- Sc₂In₃ in P4/m: r²SCAN paramagnetic Curie temperature θp 20 K
- Rh₅Pt₆Cu in Immm: r²SCAN paramagnetic Curie temperature θp 274 K